tetragonal Pt$_{9}$Fe$_{2}$W in P4/mmm, #123 by r2SCAN -> E$_{f}$ -0.27 eV atom⁻¹
cubic PtYb in Pm$\bar{3}$m, #221, -1.2% biaxial strain parallel to (111) by r2SCAN+rVV10 -> D(E) averaged from about 0.2 eV below to about 0.2 eV above E$_{F}$ 0.199 states/eV per atom, ⟨v$_{F}$⟩ 3.016 10⁵ m/s, energy relative to the unstrained structure 3.203 meV atom⁻¹, average in-plane stress (tensile positive) -2.225 GPa
orthorhombic Sn$_{3}$Cu$_{2}$Sr$_{2}$ in Cmcm, #63 by r2SCAN -> ⟨ε$_{2}$^inter⟩ (800–2500 nm) 16
m-zirconia, complex of an interstitial F atom and C substituting for O by HSE06 (remark: C_O–F_i(+3) can rearrange into a lower defect; C_O–F_i can rearrange into a lower defect; F_i can rearrange into a lower defect) -> binding energy for Fermi level in the middle of the gap (energy cost of separating the pair) 2.41 eV
triclinic TiAgF$_{6}$ in P$\bar{1}$, #2 by HSE06 -> theoretical E$_{gap}$ 2.95 eV
Ba7Mn(BO3)6 in R-3 by r2SCAN+U -> average atomic basin volume of barium from Bader analysis 24.0 Å³, average atomic basin volume of manganese from Bader analysis 7.0 Å³, average atomic basin volume of boron from Bader analysis 1.7 Å³, average atomic basin volume of oxygen from Bader analysis 15.6 Å³
C17H19ClN2O3 in C2 by r2SCAN+rVV10 -> E$_{hull}$ 210 meV atom⁻¹, cohesion energy 4.84 eV atom⁻¹, density 1.50 g/cm^3
trigonal magnesium aluminate in P3m1, #156 by r2SCAN -> elastic stiffness C11 381 GPa, elastic stiffness C12 125 GPa, elastic stiffness C13 96.5 GPa, elastic stiffness C33 397 GPa, elastic stiffness C44 95.5 GPa, elastic stiffness C14 40.4 GPa
AlTa$_{4}$C$_{3}$ MAX phase by r2SCAN -> density of states at the Fermi level with spin-orbit coupling 0.24 per eV per atom, cohesive energy including spin-orbit coupling 7.65 eV atom⁻¹
PrTbYb2S6 in P21/m, at 600 K by r2SCAN+rVV10 -> lattice contribution to the thermal conductivity along a within one grain of size 100 nm 1.2 W m⁻¹ K⁻¹, lattice contribution to the thermal conductivity along b within one grain of size 100 nm 2.2 W m⁻¹ K⁻¹, lattice thermal conductivity along the c axis within a single 100 nm grain 1.4 W m⁻¹ K⁻¹
ScPdSb in P63mc by r2SCAN -> Sc 3d electron count per atom (filled states) 1.8, occupied Sc 3d band center relative to the Fermi level -2.87 eV, Pd 4d electron count per atom (filled states) 9.3, occupied Pd 4d band center relative to the Fermi level -4.23 eV, Sb 5s electron count per atom (filled states) 1.5, occupied Sb 5s band center relative to the Fermi level -10.81 eV
monoclinic GaAuLa$_{6}$ in C2/m, #12, Li substituting for Au, 1 out of 4 by r2SCAN -> substitution energy E$_{sub}$ 1.63 eV